Calculated properties

| formula | space group | theory | interband ε2 (0.5 eV) | interband ε2 (0.75 eV) | interband ε2 (1 eV) | interband ε2 (1.25 eV) | interband ε2 (1.5 eV) | interband ε2 (2 eV) |
|---|---|---|---|---|---|---|---|---|
| La3MgSn12 | P4/mmm | DFT-r2SCAN | 119 | 93 | 69 | 47 | 33 | 20 |